Simulation summary

Ba2Pb (space group C2/m) by HSE06 with spin-orbit coupling => band gap by HSE06 with spin-orbit coupling 0.00 eV, inversion energy by HSE06 (negative if inverted) -0.78 eV, topological band gap by HSE06 0.00 eV
WSi (space group P-6m2) by HSE06 with spin-orbit coupling => band gap by HSE06 with spin-orbit coupling 0.00 eV
Pb₂Sr (space group Pnma) by HSE06 with spin-orbit coupling => band gap by HSE06 with spin-orbit coupling 0.15 eV, inversion energy by HSE06 (negative if inverted) 0.57 eV, topological band gap by HSE06 0.00 eV
Sc₂CI₂ (space group R-3m) by HSE06 with spin-orbit coupling => band gap by HSE06 with spin-orbit coupling 0.41 eV, inversion energy by HSE06 (negative if inverted) 1.91 eV